Pd8Au2In (space group C2/m) was studied in DFT-r2SCAN, where its energy above hull equals 0.0 meV/atom, its cohesive energy equals 4.06 eV/atom, its states at Fermi level equals 0.80 per eV per atom, its unenhanced Sommerfeld coefficient equals 20.9 mJ/(mol K²), its density equals 13.04 g/cm³ and its formation energy with spin-orbit coupling equals -0.240 eV/atom. Hf3PN (space group Cmcm) was studied in DFT-r2SCAN, where its energy above hull equals 0.0 meV/atom, its cohesive energy equals 6.92 eV/atom, its states at Fermi level equals 0.26 per eV per atom, its unenhanced Sommerfeld coefficient equals 3.05 mJ/(mol K²), its density equals 12.56 g/cm³ and its formation energy with spin-orbit coupling equals -1.470 eV/atom. La2UZrN4 (space group P2/m) was studied in DFT-r2SCAN, where its energy above hull equals 0.0 meV/atom, its cohesive energy equals 6.47 eV/atom, its states at Fermi level equals 0.33 per eV per atom, its unenhanced Sommerfeld coefficient equals 6.24 mJ/(mol K²), its density equals 8.97 g/cm³ and its formation energy with spin-orbit coupling equals -1.715 eV/atom. MgHf2C (space group P6_3/mmc) was studied in DFT-r2SCAN, where its energy above hull equals 45 meV/atom, its cohesive energy equals 6.05 eV/atom, its states at Fermi level equals 0.53 per eV per atom, its unenhanced Sommerfeld coefficient equals 4.96 mJ/(mol K²), its density equals 8.96 g/cm³ and its formation energy with spin-orbit coupling equals -0.541 eV/atom.